Computed values

## C15 Pd2Sr
DFT-r2SCAN results
resistivity ρ at 300 K: 19.0 μΩ cm

## tetragonal BiGaAu6 (P4/mmm)
DFT-r2SCAN results
remark: elastically unstable
elastic stiffness C11: 122 GPa
elastic stiffness C12: 128 GPa
elastic stiffness C13: 97.4 GPa
elastic stiffness C33: 141 GPa
elastic stiffness C44: 26.2 GPa
elastic stiffness C66: 36.2 GPa

## cubic SnMg6O8 (Fm-3m), Co_Sn center
r²SCAN with HSE06 band edges results
remark: The perfect crystal gains by a distortion that a defect or a carrier set off in another calculation, so it is probably unstable at 0 K, and these numbers are for the undistorted form; Its formation energy is below zero at every Fermi level, so either the crystal takes up this defect in bulk, or a competing phase that would limit it isn't listed
number of unpaired electrons per defect of charge +1: 2
number of unpaired electrons per defect of charge 0: 1
number of unpaired electrons per defect of charge -1: 0.00
number of unpaired electrons per defect of charge -2: 3

## V4Cr (R-3m), +1.5% shear strain between [11-20] and [0001]
DFT-HSE06 results
D(E) averaged from about 0.2 eV below to about 0.2 eV above E_F: 0.917 states/eV per atom
total energy per atom referenced to zero strain: 0.471 meV per atom
τ: 0.866 GPa

## Ge0.25Sn0.75Se (Pnma), random alloy
DFT-HSE06 results
calculated band-gap energy (incl. SOC): 1.10 eV
calculated minimum vertical gap between the valence and conduction bands: 1.48 eV
calculated band-gap bowing: 0.16 eV

## trigonal ZrIn2S5 (P-3m1)
r²SCAN+rVV10 results
formation enthalpy: -1.13 eV/atom

## orthorhombic SnIrCuSe4 (Imma)
MACE-MPA-0 (machine-learned potential) results
formation enthalpy: -0.31 eV/atom

## orthorhombic GaMg2PN4 (Pmn21), mobile electrons
HSE06 with spin–orbit coupling results
thermoelectric power at 900 K and a carrier density of 1e+18 cm⁻³: -499 μV K⁻¹
thermoelectric power at 900 K and a carrier density of 1e+19 cm⁻³: -304 μV K⁻¹
thermoelectric power at 900 K and a carrier density of 1e+20 cm⁻³: -131 μV K⁻¹

## Pb2VO4 (I4/mmm)
SevenNet-l3i5 (machine-learned potential) results
mean atomic volume: 14.2 A^3/atom

## BaZr4(PO4)6 (R-3), self-trapped hole
DFT-r2SCAN results
trapping energy E_trap: 1.08 eV
height of the level above the top of the valence band: 2.62 eV
energy cost of the lattice distortion: 1.54 eV

## TmTe2 (P4/nmm)
r²SCAN+rVV10 results
NN Te–Te separation: 3.11 Å
Tm–Te nearest-neighbor distance: 3.11 Å

## tetragonal CuAg9 (P4/m)
PET-OMAD-S (machine-learned potential) results
remark: without LO-TO splitting
highest phonon wavenumber at q = 0 (without LO–TO splitting): 180 1/cm

## Sb2S3 (C2/m)
DFT-HSE06 results
calculated band gap: 1.61 eV
measured: Sb2S3 (Pnma): band gap = 1.7 eV (0 K)

## hexagonal GaMo2B (P63/mmc)
DFT-r2SCAN results
D(E) averaged from about 0.4 eV below to about 0.4 eV above E_F: 0.435 states/eV per atom

## tetragonal NiIrSb (P4/nmm)
r²SCAN+rVV10 results
D(E) averaged from about 0.2 eV below to about 0.2 eV above E_F: 0.143 states/eV per atom

## tetragonal NiCe2N2 (I4/mmm)
DFT-HSE06 results
calculated band gap: 0.00 eV